Simulation summary

Al1 O5 Sr1 Ta1 (space group Cmme) / HSE06 / cell volume (Z = 4): 499.5 Å³
Al4 Nb3 Ti2 (space group C2/m) / r2SCAN / cell volume (18 atoms): 298.8 Å³
Al1 Ga4 In1 Sb6 (space group Pm) / SevenNet-0 (machine-learned potential) / cell volume (12 atoms): 374.0 Å³ / volume per atom: 31.17 Å³
MnPt2 (space group Immm) / HSE06 (remark: not the ground state) / cell volume: 92.22 Å³ / number of formula units Z: 2
ZrTi2Se3H3I3 (space group Cm) / PET-OMAD-S+D3(BJ) (machine-learned potential) / cell volume (Z = 2): 420.9 Å³
Al1 B2 O6 Sb1 (space group R-3) / r2SCAN / cell volume (hexagonal axes, 30 atoms): 297.3 Å³
CaMn2F6 (space group P42/mnm) / r2SCAN / cell volume: 250.4 Å³ / number of formula units Z: 2
IrPtGeSi (space group Pmn21) / r2SCAN / cell volume (8 atoms): 122.0 Å³
N1 Na3 O4 (space group P2_1) / r2SCAN / cell volume (16 atoms): 175.4 Å³ / volume per atom: 10.96 Å³
In4 K1 Mg2 (space group P4/mmm) / r2SCAN / cell volume: 207.6 Å³ / number of formula units Z: 1
Au1 Cd2 Cs1 (space group R3m) / vdW-DF3-opt2 / cell volume (hexagonal axes): 401.3 Å³ / number of atoms in the cell: 12 / volume per atom: 33.44 Å³
Al2 Ca1 O6 Zr1 (space group Imm2) / MACE-MPA-0 (machine-learned potential) / cell volume (Z = 2): 205.5 Å³
Ba1 Bi2 Zn2 (space group I4/mmm) / r2SCAN / cell volume (10 atoms): 283.7 Å³ / volume per atom: 28.37 Å³
Mg1 Pb2 S3 (space group P-3m1) / rev-vdW-DF2 / cell volume: 140.4 Å³ / number of formula units Z: 1
Ca3 O7 Zr2 (space group I4/mmm) / PBE / cell volume: 345.9 Å³ / number of atoms in the cell: 24 / volume per atom: 14.41 Å³
ZrB12 (space group Fm-3m) / PET-OMat-S (machine-learned potential) / cell volume: 405.9 Å³ / number of atoms in the cell: 52 / volume per atom: 7.805 Å³